[DD-RSH-CAM] Al2SiTe (space group I-42d), F on Te's site: transition level above valence band (+1/-1) = 1.12 eV, transition level below conduction band (+1/-1) = 0.53 eV
[DD-RSH-CAM] CeSiO4 (space group I41/amd), interstitial O (remark: further charges may be stable): transition level above valence band (+2/+1) = 1.17 eV, transition level below conduction band (+2/+1) = 4.26 eV, transition level above valence band (+1/0) = 1.81 eV, transition level below conduction band (+1/0) = 3.62 eV, transition level above valence band (0/-2) = 4.07 eV, transition level below conduction band (0/-2) = 1.36 eV
[r2SCAN with HSE06 band edges] PbUO4 (lead uranate) (space group Pbcm), bismuth replacing lead (remark: further charges may be stable): transition level above valence band (+1/0) = 1.81 eV, transition level below conduction band (+1/0) = 1.33 eV
[r2SCAN with HSE06 band edges] Sc3GaO6 (space group R-3), samarium replacing scandium (remark: 4f levels left out): transition level above valence band (+1/0) = 0.61 eV, transition level below conduction band (+1/0) = 5.65 eV